First-principles data

When tetragonal V$_2$CrFe (space group P4/mmm, no. 123) is calculated with r²SCAN, the atomic volume is 13 Å^3/atom.
When CaLa3Pt2Si2 (space group P-1) is calculated with PET-MAD-S 1.6 (machine-learned potential), the atomic volume is 25 Å^3/atom.
When orthorhombic Rb$_2$ZrAs$_2$ (space group Ibam, no. 72) is calculated with r²SCAN+rVV10, the atomic volume is 36 Å^3/atom.
When tetragonal Zr$_3$Sc$_2$Zn (space group P4/mmm, no. 123) is calculated with BEEF-vdW, the atomic volume is 22 Å^3/atom.
We ran r²SCAN on tetragonal ZrTaV$_2$Ge$_2$ (space group P4mm, no. 99) and found that its atomic volume is 16 Å^3/atom.
We ran r²SCAN+rVV10 on orthorhombic Ba$_2$Sn$_2$Bi (space group Cmmm, no. 65) and found that its atomic volume is 36 Å^3/atom.
When CdCrRh2 (space group P4/mmm) is calculated with AM05, the atomic volume is 14 Å^3/atom.
We ran r²SCAN on orthorhombic RaPd$_2$Sb (space group Pnma, no. 62) and found that its atomic volume is 25 Å^3/atom.
We ran r²SCAN on hexagonal Sr$_3$PtAl$_3$Ge$_2$ (space group P$\bar{6}$2m, no. 189) and found that its atomic volume is 23 Å^3/atom.
We ran r²SCAN on ScTi4Fe5 (space group P4/mmm) and found that its atomic volume is 13 Å^3/atom.
When orthorhombic Na$_3$RaAs$_2$ (space group Immm, no. 71) is calculated with r²SCAN+rVV10, the atomic volume is 28 Å^3/atom.
When trigonal RbBiMnCl$_6$ (space group P$\bar{3}$1c, no. 163) is calculated with r²SCAN+U+rVV10, the atomic volume is 31 Å^3/atom.